Simulation summary

GaAl4As2Sb3 (I-4m2, no. 119), (100) surface plane, 6.3 Å film by r²SCAN -> surface energy 0.71 J/m2
AcReN2H (P4/mmm, no. 123) by r²SCAN -> energy of formation -0.82 eV/atom
BaLaCoO4 (Cm, no. 8) by r2SCAN+U -> electrons per atom (filled shells, Ba 5p) 5.8, band centre from the Fermi level (filled shells, Ba 5p) -11.03 eV, electrons per atom (filled shells, La 5d) 1.2, band centre from the Fermi level (filled shells, La 5d) -3.07 eV, electrons per atom (filled shells, La 4f) 0.2, band centre from the Fermi level (filled shells, La 4f) -2.31 eV
Sc3AlN4 (C2/m, no. 12) by PET-MAD-S 1.6 (machine-learned potential) -> volume 10.6 Å³/atom
BaAuZn2Ge (I4mm, no. 107) by r²SCAN -> nearest neighbours (Zn–Ge) 2.61 Å, nearest neighbours (Au–Zn) 2.66 Å, nearest neighbours (Ba–Ge) 3.42 Å
Sn3Si4C5 (P3m1, no. 156), on the lattice of Ge3Si4C5 by HSE06 -> calculated band gap 0.00 eV
LuCuO2 (R-3m, no. 166), +2% biaxial strain in the (10-10) plane by HSE06 -> volume 15.0 Å³/atom
Ag5Ga (C2/m, no. 12) by r²SCAN -> mean Bader charge (Ag) -0.05 e, mean Bader charge (Ga) 0.27 e
HgCdTeSe (R3m), La on Hg's site, in the growth that favours it most by r2SCAN+rVV10 with HSE06 band edges -> formation energy with Fermi level in mid gap 1.31 eV
ZrOF2 (Pca21), holes by HSE06 + spin-orbit coupling -> highest power factor over relaxation time (with a coefficient of at least 100 microvolt per K, 300 K) 9.2 ×10¹⁰ W/(m K² s)
Fe2Pt5Ga (Pbam, no. 55) by r²SCAN -> volume 14.5 Å³/atom
Mg3CdO4 (Cmmm, no. 65) by r²SCAN -> mean electron mass 0.31 m_e
Sc6Sb2AsSe3 (C2/m) by r²SCAN -> permittivity at 633 nm (ε1) 5.4, permittivity at 633 nm (ε2) 8.3
SrCuPuS3 (Cmcm, no. 63) by HSE06 -> calculated least direct gap 1.42 eV
Ti3Au2In (P4/mmm, no. 123), at 8 GPa by HSE06 (remark: doubtful) -> largest spin moment on one atom 0.830 μB
tantalum diboride (10-11)/palladium diselenide (001) Schottky contact by r2SCAN+rVV10 with HSE06 band edges (remark: this method failed a lab check: a barrier's change between two metals on one substrate) -> hole barrier 0.259 eV
Li3SbSe3 (R3c) by r2SCAN shifted to the HSE06 gap -> refractive index at 589 nm (across c) 2.74, refractive index at 589 nm (along c) 2.43
P6/mmm VB2(10-12) on P21/m TaSe3(001) by r2SCAN+rVV10 -> work of separation 1.84 J/m², shortest distance across 2.10 Å, contact potential -1.73 eV
Ti5Te4(110)/indium tantalate (010) interface by r2SCAN+rVV10 (remark: this method failed a lab check: work of separation) -> work of separation 1.12 J/m²
Pd3Au4In (Immm) by r²SCAN -> field gradient Vzz (In) 3.81 ×10²¹ V/m², field gradient's asymmetry (In) 0.42, quadrupole coupling size (In) 71.0 MHz, highest NQR line (In) 11.7 MHz
PbBi (Cmcm, no. 63), (110) surface plane by optB86b-vdW -> work function 3.97 eV
BeAl2O4 (Pnma) by PBE+D3 -> isotropic shear modulus 153 GPa, isotropic Young's modulus 373 GPa, isotropic Poisson's ratio 0.219, elastic constant C11 416 GPa, elastic constant C12 118 GPa, elastic constant C13 103 GPa; vs lab value: shear modulus 160 GPa (chrysoberyl, single crystal, 298 K, isotropic average), Young's modulus 446 GPa, Poisson's ratio 0.3
KNa2CdH5 (Immm, no. 71), on the lattice of KNa2MgH5 by r²SCAN -> lowest optical phonon at the zone centre (negative if imaginary) 70.90 cm⁻¹, mean electronic relative permittivity 3.742, long-wavelength refractive index (mean over directions) 1.934
zirconium disulfide (0001)/vanadium pentoxide (001) interface by r2SCAN+rVV10 -> work of separation 0.200 J/m², shortest distance across 3.11 Å, interface dipole -0.686 eV
Ca3InP3 (Pnma, no. 62), indium self-interstitial (In_{i}) by r2SCAN with HSE06 band edges -> transition level above valence band (+1/0) 1.43 eV, transition level below conduction band (+1/0) 0.24 eV, transition level above valence band (-2/-3) 1.53 eV, transition level below conduction band (-2/-3) 0.15 eV
RbCaZrF7 (Cmcm, no. 63) by r²SCAN -> electrons per atom (filled shells, Rb 4p) 6.0, band centre from the valence band top (filled shells, Rb 4p) -6.86 eV, electrons per atom (filled shells, Zr 4d) 1.5, band centre from the valence band top (filled shells, Zr 4d) -2.80 eV, electrons per atom (filled shells, F 2p) 5.7, band centre from the valence band top (filled shells, F 2p) -1.66 eV
Ta5Ru6Ge (Immm, no. 71) by r²SCAN -> calculated band gap 0.00 eV
NaEuS2 (R-3m, no. 166) by r²SCAN -> shear modulus 26.3 GPa, Young's modulus 65.2 GPa, Poisson ratio 0.24, density 4.17 g/cm³, hydrostatic bulk modulus 40.7 GPa, universal anisotropy index 0.41
NaBaScSi2O7 (P21/m, no. 11) by r²SCAN -> bulk over shear modulus 2.04, longitudinal sound speed 6.42 km/s, transverse sound speed 3.50 km/s, mean sound speed 3.90 km/s, Debye temperature 489 K, minimum lattice thermal conductivity 1.3 W/(m K)
TaMoN2 (Cmc21) by LDA -> energy of formation -1.17 eV/atom
CuFe2O4 (P4122, no. 91) by r²SCAN -> mean spins with what they induce (Cu) 0.86 μB
CsZn2PuBr8 (R-3, no. 148) by r2SCAN+U -> energy above hull 36 meV/atom, density 4.63 g/cm³